cubic intermetallic ThTl3 in No. 221; anisotropic Eliashberg theory in PBEsol, with spin-orbit coupling; Tc (anisotropic Eliashberg + SOC): 1.0 K